Simulation summary

Within vdW-DF2, WMo2Ga (space group P42/mmc) is found to have a unit cell volume (Z = 2) of 131.1 Å³ and a volume per atom of 16.39 Å³.
Within optB88-vdW, HfScW2VMo (space group Cm) is found to have a unit cell volume of 213.2 Å³, a number of atoms in the cell of 12 and a volume per atom of 17.77 Å³.
Within PET-OMat-S (machine-learned potential), Pd2Tl3 (space group P-3m1, trigonal) is found to have a unit cell volume (5 atoms) of 115.5 Å³.
SrZn2P4 (space group I4/mmm, tetragonal) was studied in DFT-r2SCAN, where its unit cell volume equals 289.9 Å³, its number of atoms in the cell equals 14 and its volume per atom equals 20.71 Å³.
Within DFT-r2SCAN, CaAuPdGe2 (space group I-4m2) is found to have a unit cell volume (10 atoms) of 195.5 Å³.
SmErCr2O8 (space group F222, orthorhombic) was studied in r2SCAN+U, where its unit cell volume (Z = 4) equals 640.3 Å³ and its volume per atom equals 13.34 Å³.
Within PET-MAD-S 1.6 (machine-learned potential), CsRbH2 (space group R-3m, rhombohedral) is found to have a unit cell volume (hexagonal axes) of 351.5 Å³ and a number of formula units Z of 3.
ScAlCO (space group R-3m, rhombohedral) was studied in DFT-HSE06, where its unit cell volume (hexagonal axes, Z = 6) equals 277.2 Å³.
Within DFT-PBEsol, Au6AgIn3 (space group P21/m, monoclinic) is found to have a unit cell volume (Z = 2) of 391.0 Å³ and a volume per atom of 19.55 Å³.
Within DFT-PBEsol, Ti2Nb3Ni5 (space group P4/mmm) is found to have a unit cell volume (Z = 1) of 135.4 Å³ and a volume per atom of 13.54 Å³.
Within SevenNet-0 (machine-learned potential), TiTa (space group Cmmm, orthorhombic) is found to have a unit cell volume of 353.9 Å³, a number of formula units Z of 10 and a volume per atom of 17.70 Å³.
Within LDA+SOC, LiRhIn2 (space group Fm-3m, cubic) is found to have a unit cell volume of 257.5 Å³ and a number of atoms in the cell of 16.
Within DFT-PBEsol, BaZrN2 (space group I-42d, tetragonal) is found to have a unit cell volume of 303.4 Å³ and a number of formula units Z of 4.
zinc-blende ZnS (space group F-43m) was studied in DFT-PBEsol, where its unit cell volume equals 153.9 Å³, its number of formula units Z equals 4 and its volume per atom equals 19.24 Å³.
Within DFT-PBEsol, FeNi5As (space group P4/mmm, tetragonal) is found to have a unit cell volume (Z = 1) of 81.76 Å³.
Within DFT-PBEsol, PdMn8 (space group I4/mmm, tetragonal) is found to have a unit cell volume of 195.4 Å³ and a number of atoms in the cell of 18.